DFT results

crystal, space group, theory, longitudinal piezoelectric e constant maximised over direction [C/m²], maximum longitudinal piezoelectric strain coefficient [pC/N], highest piezoelectric d constant for shear deformation [pC/N], magnitude of the piezoelectric charge constant under hydrostatic pressure [pC/N], maximum g_33 over all directions [mV m/N], maximum piezoelectric coupling k² for the thickness mode [%]
Na3Y(CO3)3, "Ama2, #40", r2SCAN meta-GGA, 0.30, 3.6, 8.1, 0.8, 64.4, 1.3
KTbGeS4, "P2_1, #4", r²SCAN+rVV10 and r²SCAN, 0.29, 4.1, 7.8, 1.5, 50.0, 1.2
BeSiSb2, I-42d, r²SCAN+rVV10 and r²SCAN, 0.10, 0.9, 1.6, 0.0, 8.2, 0.1
ordered Hg0.5Cd0.5S, "Pmn2_1, #31", r²SCAN+rVV10 and r²SCAN, 0.62, 14.6, 25.0, 1.0, 105, 3.2